Computed values

[DFT (PBEsol)] VZrTiN₃ [I4mm], in the HfZrTiN₃ lattice: theoretical band-gap energy = 0.00 eV
[r²SCANh] CuCdO₂Br [Cmcm]: theoretical band-gap energy = 1.68 eV